BiLaNa₂Te₄ (P2/m); PET-MAD-S 1.6 (machine-learned potential); softest optical mode frequency at q = 0 (negative if unstable): 33.22 cm-1
AuNi (P4/nmm); PET-OMat-S (machine-learned potential); softest optical mode frequency at q = 0 (negative if unstable): 70.67 cm-1
Pb₂La (I4₁/amd); GAM; softest optical mode frequency at q = 0 (negative if unstable): -28.54 cm-1
full-Heusler AlFe₂Nb (Fm3̄m); PBEsol; softest optical mode frequency at q = 0 (negative if unstable): 235.8 cm-1; κ_l,avg (300 K): 41.95 W m⁻¹ K⁻¹; mean phonon thermal conductivity κ_ph at 300 K, excluding phonon-isotope scattering: 44.45 W m⁻¹ K⁻¹
Hf₂SrBaO₆ (R3); PBEsol; softest optical mode frequency at q = 0 (negative if unstable): 102.2 cm-1; orientationally averaged electronic relative permittivity ε_r,∞: 4.061; long-wavelength refractive index n_∞ averaged over polarisation directions: 2.015; birefringence Δn (n_e − n_o): -0.085
In₃Tl₂P₃S₃ (Pm); PBEsol; softest optical mode frequency at q = 0 (negative if unstable): 23.63 cm-1
C₁₀H₂CuF₁₂O₄ (P1̄), external pressure of 4 GPa; rVV10; softest optical mode frequency at q = 0 (negative if unstable): 49.12 cm-1
NbO (Pm3̄m), [111] axis strained uniaxially by -0.5%; N12; softest optical mode frequency at q = 0 (negative if unstable): 184.2 cm-1
Mn₄WNb₅ (P4/mmm); PET-OMat-S (machine-learned potential); softest optical mode frequency at q = 0 (negative if unstable): 51.79 cm-1
TiAl2 (Cmmm); EAM (force field); softest optical mode frequency at q = 0 (negative if unstable): 128.2 cm-1
RhBiI₆ (C2), [100] axis strained uniaxially by -0.75%; SevenNet-l3i5+D3(BJ) (machine-learned potential); softest optical mode frequency at q = 0 (negative if unstable): 29.90 cm-1
CaSF (C2/m); HSEsol+SOC; softest optical mode frequency at q = 0 (negative if unstable): 86.30 cm-1